Simulation summary

Formula; Symmetry; Theory; Result
Mg2 Nb2 O8 Sn1; C2/c, #15; r2SCAN; "electron mass parallel to the b-axis 12 mₑ; me* at 21° from [101̄] 14 mₑ; electron effective mass at 35° from the normal to the ab plane 31 mₑ"
calcium zirconium trioxide (CaZrO₃); R3̄, #148; r2SCAN; "effective mass of conduction electrons within the a–b plane 2.0 mₑ; electron effective mass me* along the c direction 8.0 mₑ"
Cl6 Rb2 Sn1 Tl2; C2/m, #12; r2SCAN+rVV10; "electron mass parallel to the b-axis 0.48 mₑ; electron effective mass at 10° from the normal to the ab plane 0.49 mₑ; electron effective mass at 10° from the a axis 2.0 mₑ"
K1 Ni1 Np1 S3; Cmcm, #63; r2SCAN; "electron m* (∥ a) 3.3 mₑ; electron effective mass me* along the c direction 26 mₑ"
yttrium oxide nitrate hydroxide (Y₄O(NO₃)(OH)₉); P2₁, #4; r2SCAN; electron m* (∥ a) 17 mₑ
Ba3Ag3InTe6; Cmc21; r2SCAN+rVV10; "electron m* (∥ a) 0.14 mₑ; electron mass parallel to the b-axis 0.39 mₑ; electron effective mass me* along the c direction 0.47 mₑ"
C₉H₁₆O₄; C2/c, #15; r2SCAN+rVV10; "electron mass parallel to the b-axis 3.7 mₑ; electron effective mass me* along the c direction 8.3 mₑ"
Cl1 O2 Sb1 Sr1; Cmcm, #63; r2SCAN; "electron effective mass me* along the c direction 0.55 mₑ; electron m* (∥ a) 0.95 mₑ; electron mass parallel to the b-axis 1.4 mₑ"
Fr2PdF4; P4/mmm; r2SCAN; "effective mass of conduction electrons within the a–b plane 3.9 mₑ; electron effective mass me* along the c direction 18 mₑ"
zinc selenite (ZnSeO₃); C2/m, #12; r2SCAN+rVV10; "[101̄]-direction electron mass 0.34 mₑ; electron mass parallel to the b-axis 1.4 mₑ; me* at 19° from [101] 1.9 mₑ"
Ba3 Bi2 O9 W1; P3̄c1, #165; r2SCAN; "effective mass of conduction electrons within the a–b plane 1.6 mₑ; electron effective mass me* along the c direction 2.6 mₑ"
disodium zinc pyrophosphate (Na₂ZnP₂O₇); P4₂/mnm, #136; r2SCAN; "effective mass of conduction electrons within the a–b plane 0.46 mₑ; electron effective mass me* along the c direction 0.60 mₑ"
Mg1 O8 Tc2; P3̄m1, #164; r2SCAN+rVV10; "effective mass of conduction electrons within the a–b plane 4.5 mₑ; electron effective mass me* along the c direction 3.8 mₑ"
Al2 Bi1 In1 Se6; C2/c, #15; r2SCAN+rVV10; "me* at 9° from [101̄] 0.50 mₑ; me* at 26° from [101] 1.1 mₑ; electron mass parallel to the b-axis 1.8 mₑ"
Eu4 I6 O1; P6₃mc, #186; r2SCAN+rVV10; "effective mass of conduction electrons within the a–b plane 1.6 mₑ; electron effective mass me* along the c direction 1.1 mₑ"
Ba11Ta6S26; P1; r2SCAN+rVV10; "electron effective mass at 6° from the a axis 0.45 mₑ; electron effective mass at 6° from the b axis 0.54 mₑ; electron effective mass at 2° from the normal to the ab plane 1.2 mₑ"
Br5 Os1; P1̄, #2; r2SCAN+rVV10; "[110]-direction electron mass 2.6 mₑ; me* at 7° from [011] 21 mₑ; me* at 20° from [11̄1] 41 mₑ"
C₂H₆AlBr₃Te; Pbcm, #57; r2SCAN+rVV10; "electron effective mass me* along the c direction 0.57 mₑ; electron m* (∥ a) 0.96 mₑ; electron mass parallel to the b-axis 1.3 mₑ"
Al2 S4 V1; C2/m, #12; r2SCAN; "effective mass mn* for electrons 6° away from the c axis 0.62 mₑ; electron mass parallel to the b-axis 1.0 mₑ; conduction-band effective mass 6° off the bc-plane normal 1.5 mₑ"
Mn1 O4 Pt1; I4₁md, #109; r2SCAN+U; "effective mass of conduction electrons within the a–b plane 0.43 mₑ; electron effective mass me* along the c direction 1.4 mₑ"
Br6 Cu1 K2 Mn1; I4/m, #87; r2SCAN+U+rVV10; effective mass of conduction electrons within the a–b plane 0.54 mₑ
Cm4Po3S4; C2/m; r2SCAN+rVV10; "[101̄]-direction electron mass 0.11 mₑ; electron mass parallel to the b-axis 6.7 mₑ; [101]-direction electron mass 10 mₑ"
Ca1 F4 Na2; I4₁/amd, #141; r2SCAN; "effective mass of conduction electrons within the a–b plane 0.59 mₑ; electron effective mass me* along the c direction 0.56 mₑ"
Al1 Au1 S2; Ibam, #72; r2SCAN+rVV10; "electron effective mass me* along the c direction 0.27 mₑ; electron m* (∥ a) 0.36 mₑ; electron mass parallel to the b-axis 0.97 mₑ"
Cl3 H1; P1̄, #2; r2SCAN+rVV10; "me* at 2° from [11̄0] 0.30 mₑ; me* at 20° from [110] 11 mₑ; electron effective mass at 12° from the normal to the ab plane 36 mₑ"
Cl6 Cu1 Fr2 Mn1; I4/mmm, #139; r2SCAN+U+rVV10; effective mass of conduction electrons within the a–b plane 0.69 mₑ
C₂H₄AlCl₄Cu; Pna2₁, #33; r2SCAN+rVV10; "electron effective mass me* along the c direction 2.5 mₑ; electron m* (∥ a) 2.6 mₑ; electron mass parallel to the b-axis 4.6 mₑ"
Cs2LiRhI6; P-3m1; r2SCAN+rVV10; "effective mass of conduction electrons within the a–b plane 0.66 mₑ; electron effective mass me* along the c direction 14 mₑ"
C₁₂H₁₄Cl₂I₄N₂Pb; P2₁/c, #14; r2SCAN+rVV10; "electron mass parallel to the b-axis 0.35 mₑ; electron effective mass me* along the c direction 0.36 mₑ"
C14H15NO2; Aea2; r2SCAN+rVV10; "electron m* (∥ a) 1.6 mₑ; electron effective mass me* along the c direction 2.1 mₑ; electron mass parallel to the b-axis 46 mₑ"
Cl8 Ge3 Mn1; P1, #1; r2SCAN+U+rVV10; "electron effective mass at 7° from the a axis 0.34 mₑ; me* at 17° from [110] 1.6 mₑ; electron effective mass at 2° from the normal to the ab plane 28 mₑ"
Fr1 Rb2 Ta1 Te4; I4̄2m, #121; r2SCAN+rVV10; "effective mass of conduction electrons within the a–b plane 0.99 mₑ; electron effective mass me* along the c direction 0.73 mₑ"